Calculated properties

Ba2EuNbO6 in C2/c, no. 15, recoil-free γ-ray resonance absorption by europium-151 by DFT (r2SCAN) -> Eu isomer shift δ (vs. EuF3) 2.8 mm/s